Crystal, Symmetry, System, Functional, Adsorption energy of whole NH3 in r2SCAN [eV]
Ni2TaAl, Fm-3m, (110) surface, DFT (r2SCAN), -1.48